DFT results

Task: estimate the GGA-PBEsol result for MgPt4AlSi in P4/mmm.
Answer: D_calc 13.64 g/cc and electronic density of states at the Fermi level N(EF) 0.21 per eV per atom